Calculated properties

Q: What does DFT (r2SCAN) give for InGaAlP3 [C2221]?
A: The unit-cell volume (24 atoms) is 529.7 Å³ and the volume per atom is 22.07 Å³.

Q: What does DFT (r2SCAN) give for ZrTi2WN6 [Pmm2]?
A: The unit-cell volume is 100.4 Å³, the number of formula units Z is 1 and the volume per atom is 10.04 Å³.

Q: What does DFT (r2SCAN) give for Hg2SbTe [C2/m]?
A: The unit-cell volume is 583.2 Å³ and the number of formula units Z is 4.

Task: estimate the DFT-PBEsol result for Ag4SnSb [P4mm].
Answer: unit-cell volume 120.1 Å³ and number of atoms in the cell 6

Task: estimate the DFT (r2SCAN) result for K2NiF4-type Rb2ZnF4.
Answer: unit-cell volume (14 atoms) 233.5 Å³

Q: What does DFT-PBEsol give for ScZrTe [P4/nmm]?
A: The unit-cell volume is 131.8 Å³, the number of atoms in the cell is 6 and the volume per atom is 21.96 Å³.

Task: estimate the DFT-PBE result for K3NaTa2Nb2O12 [P-4m2].
Answer: unit-cell volume 260.2 Å³ and number of atoms in the cell 20

Q: What does DFT (r2SCAN) give for WRe3 [P63/mmc]?
A: The unit-cell volume (8 atoms) is 120.3 Å³.

Q: What does DFT (r2SCAN) give for Na4Ce3YS8 [R-3m]?
A: The unit-cell volume (hexagonal axes, 48 atoms) is 1169 Å³.

Q: What does DFT-PBE give for cubic Rb2Te?
A: The unit-cell volume (Z = 4) is 640.5 Å³.

Task: estimate the r²SCAN+rVV10 result for Re3SiAs6 [Fmm2].
Answer: unit-cell volume 1318 Å³ and number of atoms in the cell 80

Task: estimate the PBE+D3(BJ) result for InGaSSe [R3m].
Answer: unit-cell volume (hexagonal axes) 302.9 Å³ and number of formula units Z 3

Task: estimate the sX-LDA result for CsNaTeSe [P3m1].
Answer: unit-cell volume 149.4 Å³ and number of formula units Z 1

Q: What does r²SCAN0 give for CdMoTeO6 [P-421m]?
A: The unit-cell volume (Z = 2) is 251.5 Å³.

Task: estimate the PET-OMAD-S (machine-learned potential) result for delta-AuSn [P63/mmc].
Answer: unit-cell volume (Z = 2) 89.96 Å³

Task: estimate the DFT-PBEsol result for CuHg2AlSe3S [Cm].
Answer: unit-cell volume 382.6 Å³ and number of formula units Z 2

Q: What does r²SCAN+D3(BJ)-ATM give for InVO4 [I41/a]?
A: The unit-cell volume is 260.9 Å³, the number of atoms in the cell is 24 and the volume per atom is 10.87 Å³.

Q: What does DFT (r2SCAN) give for LaAgZnAs2 [P2/m]?
A: The unit-cell volume (Z = 2) is 226.9 Å³.

Task: estimate the DFT-PBEsol result for SrCuSi [P63/mmc].
Answer: unit-cell volume (Z = 2) 131.9 Å³ and volume per atom 21.99 Å³

Task: estimate the SOGGA result for TiNi5 [Cmmm].
Answer: unit-cell volume (Z = 2) 130.4 Å³

Task: estimate the DFT (r2SCAN) result for Ag2BeSiTe4 [I-4].
Answer: unit-cell volume (16 atoms) 449.1 Å³

Q: What does r²SCAN+rVV10 give for SnSbSe2Br [P21/m]?
A: The unit-cell volume is 300.2 Å³ and the number of atoms in the cell is 10.

Task: estimate the MACE-MPA-0 (machine-learned potential) result for MgCdO2 [R3m].
Answer: unit-cell volume (hexagonal axes, 12 atoms) 174.2 Å³

Task: estimate the SevenNet-l3i5 (machine-learned potential) result for AgCuAs2S2 [Pmn21].
Answer: unit-cell volume 263.3 Å³ and number of formula units Z 2

Q: What does DFT-PBE give for CdMgZn2Te4 [Pmm2]?
A: The unit-cell volume is 258.8 Å³ and the number of formula units Z is 1.

Task: estimate the GAM result for HfZrC [P3m1].
Answer: unit-cell volume (Z = 1) 50.20 Å³

Q: What does DFT (r2SCAN) give for Li3CuZn2In2 [I-4m2]?
A: The unit-cell volume (Z = 2) is 256.0 Å³ and the volume per atom is 16.00 Å³.

Task: estimate the r²SCANh result for LiAlH4 [P21/c].
Answer: unit-cell volume (Z = 2) 100.9 Å³

Q: What does DFT-PBEsol give for Y3Se2 [R-3m]?
A: The unit-cell volume (hexagonal axes) is 383.2 Å³ and the number of atoms in the cell is 15.

Task: estimate the DFT (r2SCAN) result for Li6O(PO4)Br [F-43m].
Answer: unit-cell volume (52 atoms) 565.8 Å³ and volume per atom 10.88 Å³

Q: What does DFT-PBEsol give for Ti2Ni2SnSi [Pmn21]?
A: The unit-cell volume (12 atoms) is 174.3 Å³.

Q: What does DFT (r2SCAN) give for CsBaAs [P4/nmm]?
A: The unit-cell volume is 275.0 Å³ and the number of atoms in the cell is 6.